Task: estimate the vdW-DF2 result for LiSePS (Pm, no. 6).
Answer: unit cell volume (4 atoms) 87.43 Å³

Q: What does GGA-PBEsol give for NaScTiSnO$_{6}$ (R3, no. 146)?
A: The volume of the conventional unit cell (hexagonal axes) is 343.8 Å³, the number of atoms in the cell is 30 and the volume per atom is 11.46 Å³.

Task: estimate the GGA-PBEsol result for CsCl-type CoAl.
Answer: unit cell volume 22.50 Å³, number of formula units Z 1 and volume per atom 11.25 Å³

Q: What does GGA-PBE give for InScO$_{3}$ (P6$_{3}$/mmc, no. 194)?
A: The volume of the conventional unit cell is 132.7 Å³, the number of formula units Z is 2 and the volume per atom is 13.27 Å³.